{"formula": "TmYO₂BrCl", "sg": "P3m1, no. 156", "xc": "r2SCAN+D4", "formation energy per atom [eV/atom]": -3.4}
{"formula": "CsHgZnCl₅", "sg": "C2/c, no. 15", "xc": "r2SCAN+rVV10", "n(Cs 5p) per atom summed over filled states": 6.0, "occupied Cs 5p band centre relative to the VBM [eV]": -5.83, "n(Hg 5d) per atom summed over filled states": 10, "occupied Hg 5d band centre relative to the VBM [eV]": -5.23, "n(Zn 3d) per atom summed over filled states": 10, "occupied Zn 3d band centre relative to the VBM [eV]": -4.90}
{"formula": "(Ba₀.₂₅Sr₀.₇₅)₂Nb₅O₉", "sg": "P4/mmm, no. 123", "case": "substitutionally disordered alloy", "xc": "DFT-r2SCAN", "average barium–oxygen nearest-neighbour (NN) separation [Å]": 2.91, "average strontium–oxygen nearest-neighbour (NN) separation [Å]": 2.88}
{"formula": "K₃Na₂LiI₆", "sg": "C2/m, no. 12", "xc": "r2SCAN+rVV10", "sodium electric field gradient (V_zz) [×10²¹ V/m²]": 0.149, "asymmetry parameter of the electric field gradient at Na": 0.04, "absolute value of eQV_zz/h at the sodium nucleus [MHz]": 0.375, "maximum sodium nuclear quadrupole resonance (NQR) frequency [MHz]": 0.187, "lithium electric field gradient (V_zz) [×10²¹ V/m²]": 0.009, "asymmetry parameter of the electric field gradient at Li": 0.15}